Computed values

DFT-r2SCAN predicts that wurtzite-stannite Cu2MgS4Si (temperature: 300 K) has a median free path (heat carriers) of 130 nm, a median speed (heat carriers) of 2.7 km/s and a median lifetime (heat carriers) of 42 ps.
r²SCAN+rVV10 gives tetragonal Al4MnSe8Zn [P-4, no. 81] (temperature: 600 K) a median free path (heat carriers) of 49 nm, a median speed (heat carriers) of 2.3 km/s and a median lifetime (heat carriers) of 18 ps.
r²SCAN+rVV10 gives monoclinic S3Ti [P2_1/m, no. 11] (temperature: 600 K) a median free path (heat carriers) of 15 nm, a median speed (heat carriers) of 3.2 km/s and a median lifetime (heat carriers) of 4.6 ps.
DFT-r2SCAN predicts that BaPt(BO3)2 [R-3] (at 300 K) has a median free path (heat carriers) of 57 nm, a median speed (heat carriers) of 2.7 km/s and a median lifetime (heat carriers) of 17 ps.
DFT-r2SCAN gives hexagonal SnTi2 [P6_3/mmc, no. 194] (temperature: 300 K) a median free path (heat carriers) of 30 nm, a median speed (heat carriers) of 3.0 km/s and a median lifetime (heat carriers) of 9.6 ps.
DFT-r2SCAN predicts that tetragonal ClNTh [P4/nmm, no. 129] (temperature: 600 K) has a median free path (heat carriers) of 5.7 nm, a median speed (heat carriers) of 2.6 km/s and a median lifetime (heat carriers) of 2.9 ps.
DFT-r2SCAN predicts that orthorhombic FOY [Pnma, no. 62] (temperature: 300 K) has a median free path (heat carriers) of 15 nm, a median speed (heat carriers) of 3.1 km/s and a median lifetime (heat carriers) of 5.2 ps.
DFT-r2SCAN gives MgTa2O6 [P42/mnm] (at 300 K) a median free path (heat carriers) of 22 nm, a median speed (heat carriers) of 3.0 km/s and a median lifetime (heat carriers) of 7.1 ps.
r²SCAN+U gives rhombohedral CoMn2O6Ti [R3, no. 146] (temperature: 600 K) a median free path (heat carriers) of 17 nm, a median speed (heat carriers) of 3.7 km/s and a median lifetime (heat carriers) of 3.7 ps.
r²SCAN+U predicts that MgMo2O2(PO4)2 [P-1] (at 600 K) has a median free path (heat carriers) of 6.7 nm, a median speed (heat carriers) of 3.4 km/s and a median lifetime (heat carriers) of 2.0 ps.
DFT-r2SCAN gives CrSbS [P213] (at 600 K) a median free path (heat carriers) of 53 nm, a median speed (heat carriers) of 2.7 km/s and a median lifetime (heat carriers) of 18 ps.
DFT-r2SCAN predicts that MoPt2-type Pt2W (temperature: 600 K) has a median free path (heat carriers) of 9.6 nm, a median speed (heat carriers) of 1.8 km/s and a median lifetime (heat carriers) of 6.0 ps.
r²SCAN+rVV10 predicts that hexagonal AsSc3Te3 [P6_3/m, no. 176] (temperature: 600 K) has a median free path (heat carriers) of 19 nm, a median speed (heat carriers) of 2.0 km/s and a median lifetime (heat carriers) of 9.6 ps.
r²SCAN+U predicts that inverse spinel Co2CuO4 [Imma, no. 74] (temperature: 300 K) has a median free path (heat carriers) of 170 nm, a median speed (heat carriers) of 3.8 km/s and a median lifetime (heat carriers) of 42 ps.
r²SCAN+rVV10 gives monoclinic As4Ba2CaIn2 [C2/m, no. 12] (temperature: 600 K) a median free path (heat carriers) of 12 nm, a median speed (heat carriers) of 1.9 km/s and a median lifetime (heat carriers) of 5.4 ps.
DFT-r2SCAN predicts that orthorhombic BaGa2O4 [Cmc2_1, no. 36] (temperature: 600 K) has a median free path (heat carriers) of 16 nm, a median speed (heat carriers) of 2.4 km/s and a median lifetime (heat carriers) of 6.0 ps.
DFT-r2SCAN predicts that triclinic CLa2O7Si [P-1, no. 2] (temperature: 600 K) has a median free path (heat carriers) of 4.5 nm, a median speed (heat carriers) of 2.5 km/s and a median lifetime (heat carriers) of 1.7 ps.
r²SCAN+U gives orthorhombic CaO4Ti2 [Cmcm, no. 63] (temperature: 600 K) a median free path (heat carriers) of 13 nm, a median speed (heat carriers) of 4.2 km/s and a median lifetime (heat carriers) of 2.8 ps.
DFT-r2SCAN predicts that monoclinic BaGe2O7Ti [C2, no. 5] (temperature: 600 K) has a median free path (heat carriers) of 3.4 nm, a median speed (heat carriers) of 2.6 km/s and a median lifetime (heat carriers) of 1.4 ps.
r²SCAN+rVV10 predicts that rhombohedral Mg2P2Se6 [R-3, no. 148] (temperature: 600 K) has a median free path (heat carriers) of 24 nm, a median speed (heat carriers) of 2.4 km/s and a median lifetime (heat carriers) of 8.3 ps.
r²SCAN+rVV10 predicts that hexagonal AgBaP [P6_3/mmc, no. 194] (temperature: 300 K) has a median free path (heat carriers) of 23 nm, a median speed (heat carriers) of 1.8 km/s and a median lifetime (heat carriers) of 13 ps.
DFT-r2SCAN gives La4Ti3O12 [R-3] (at 600 K) a median free path (heat carriers) of 10 nm, a median speed (heat carriers) of 2.8 km/s and a median lifetime (heat carriers) of 2.6 ps.
DFT-r2SCAN predicts that X1-Ho2O5Si (temperature: 300 K) has a median free path (heat carriers) of 19 nm, a median speed (heat carriers) of 2.7 km/s and a median lifetime (heat carriers) of 6.7 ps.
DFT-r2SCAN gives tetragonal Ir3Si [I4/mcm, no. 140] (temperature: 600 K) a median free path (heat carriers) of 3.8 nm, a median speed (heat carriers) of 1.9 km/s and a median lifetime (heat carriers) of 2.3 ps.